Simulation summary

- HfTiS3Se (Cm, No. 8), shear strain of +3.6% between the [001] and [010] directions: r²SCAN+D3(BJ) energy relative to the unstrained structure 4.945 meV per atom, shear stress 2.071 GPa